Computed values

formula, symmetry, method, volume [Å³/atom]
Sb2GeTe4, I-4m2, PBEsol, 30.5
Mg2Ni3O8, R-3m, r2SCAN+U, 10.3
Ga2RhHf, Cmcm, r2SCAN, 16.2
HgNaI, I4/mmm, r2SCAN+rVV10, 31.5